Computed values

Task: estimate the r2SCAN result for SnCa3H2 [Cmcm] (at 300 K).
Answer: cubic forces at classical thermal displacements percent of harmonic 19, four phonon percent of heat carrying phonons scattering 14 and tunnelling percent of conductivity 7

Q: What does r2SCAN give for HfZrGa2 [C2] (-4.5% biaxial strain in the (100) plane)?
A: The strain normal to the (100) plane is 2.961 %.

Task: estimate the r2SCAN with HSE06 band edges result for the point defect V_Sn in copper zinc tin sulfide [Pmn21] (in the growth that favours it most).
Answer: formation energy with Fermi level in mid gap 3.52 eV

Q: What does r2SCAN give for Mg2Ag [P-62m]?
A: The reflectance (450 nm) is 84 %, the reflectance (550 nm) is 82 %, the reflectance (633 nm) is 76 % and the reflectance (650 nm) is 74 %.

Task: estimate the r2SCAN result for TiSiC2 [P3m1] (at 3 GPa).
Answer: lowest optical phonon at the zone centre (negative if imaginary) 209.1 cm⁻¹, mean lattice thermal conductivity at 300 K 104.3 W/(m K), lattice thermal conductivity across the c axis at 300 K 122.4 W/(m K), lattice thermal conductivity along the c axis at 300 K 68.16 W/(m K) and mean lattice thermal conductivity at 300 K with a single isotope of each element 112.8 W/(m K)

Task: estimate the r2SCAN+U and HSE06 result for CrScSr3O6 [R-3c].
Answer: highest polar longitudinal frequency 640 cm-1

Task: estimate the r2SCAN+rVV10 result for Fm-3m Pt(100) on Pnma Sb2S3(100), fit 2.
Answer: shortest distance across 2.24 Å and interface dipole 0.570 eV

Q: What does PBEsol give for MgSe [P42/mnm] (+2.25% shear strain between [001] and [110])?
A: The lowest optical phonon at the zone centre (negative if imaginary) is 22.62 cm⁻¹, the mean lattice thermal conductivity at 300 K is 6.045 W/(m K), the lattice thermal conductivity across the c axis at 300 K is 5.470 W/(m K), the lattice thermal conductivity along the c axis at 300 K is 7.196 W/(m K) and the mean lattice thermal conductivity at 300 K with a single isotope of each element is 6.227 W/(m K).

Q: What does r2SCAN+rVV10 give for titanium disulfate [C2/m]?
A: The distance to the next valence band is 0.02 eV.

Q: What does r2SCAN give for Cu2Ni5Ta [I4/mmm]?
A: The reflectance (450 nm) is 61 %, the reflectance (550 nm) is 61 %, the reflectance (633 nm) is 66 % and the reflectance (650 nm) is 66 %.

Q: What does r2SCAN give for magnesium germanium nitride [Cm]?
A: The mean on site force constant (Mg) is 199 N/m, the mean on site force constant (Ge) is 417 N/m and the mean on site force constant (N) is 297 N/m.

Q: What does PBEsol give for a (100) slab of SnPt2 [I4/mmm] (3.9 Å film)?
A: The work function is 4.92 eV.

Task: estimate the r2SCAN+U result for FeP2O7 [P21].
Answer: energy above hull 96 meV/atom and density 2.81 g/cm³

Q: What does r2SCAN+D3(BJ) give for B2S3 [Cmc21] (+1% uniaxial strain along [100], other dimensions held)?
A: The energy relative to the unstrained cell is 0.817 meV/atom and the uniaxial stress, positive in tension is 1.829 GPa.

Q: What does SG4 give for rhombohedral LaAlO3 [R-3c] (-4.5% biaxial strain in the (0001) plane, other dimensions held) (remark: without LO-TO splitting)?
A: The top optical phonon is 816 cm-1.

Q: What does r2SCAN give for CdZnZr4N [P-1]?
A: The density is 7.088 g/cm³, the mean distance to the nearest neighbour is 2.363 Å, the lattice constant a is 6.063 Å, the lattice constant b is 6.708 Å, the lattice constant c is 6.983 Å and the mean distance from the N site to its 6 nearest neighbours is 2.263 Å.

Task: estimate the r2SCAN+rVV10 result for V4S9Br4 [P4/nmm] (at 300 K).
Answer: frequency below which heat is carried in 100 nm grains (50%) 41 cm-1 and frequency below which heat is carried in 100 nm grains (90%) 104 cm-1

Q: What does r2SCAN with HSE06 band edges give for the point defect V_Ce in Hf3CeO8 [P-1] (in the growth that favours it most)?
A: The formation energy with Fermi level at valence band top (charge +3) is 2.60 eV, the formation energy with Fermi level at valence band top (charge +1) is 4.59 eV, the formation energy with Fermi level at valence band top (charge 0) is 5.73 eV, the formation energy with Fermi level at valence band top (charge -1) is 7.21 eV and the formation energy with Fermi level at valence band top (charge -2) is 9.23 eV.

Task: estimate the r2SCAN+rVV10 result for TiCrTe4 [P2/m].
Answer: elastic constant (C11) 63.8 GPa, elastic constant (C12) 18.9 GPa, elastic constant (C13) 22.2 GPa, elastic constant (C22) 74.6 GPa, elastic constant (C23) 19.5 GPa and elastic constant (C33) 33.1 GPa

Task: estimate the a learned potential result for S0.319Ge0.29Te0.241Ga0.08As0.07 glass.
Answer: density 4.267 g/cm³, number density 35.279 atoms/nm³ and mean coordination 2.877

Q: What does r2SCAN give for HfH2Te [R3m]?
A: The rms displacement at 298 K (Hf, c) is 0.063 Å, the rms displacement at 298 K (Hf, perpendicular to c) is 0.070 Å, the rms displacement at 298 K (H, c) is 0.158 Å, the rms displacement at 298 K (H, perpendicular to c) is 0.147 Å, the rms displacement at 298 K (Te, c) is 0.064 Å and the rms displacement at 298 K (Te, perpendicular to c) is 0.071 Å.

Q: What does r2SCAN give for AuCoNb2 [P4/mmm]?
A: The quadrupole coupling size (Co) is 22.9 MHz and the highest NQR line (Co) is 4.90 MHz.

Q: What does r2SCAN give for Sn3P4 [C2/m]?
A: The nearest neighbours (P–P) is 2.13 Å and the nearest neighbours (Sn–P) is 2.58 Å.

Task: estimate the r2SCAN+rVV10 result for SnInHoCl6 [P312].
Answer: energy of formation -1.79 eV/atom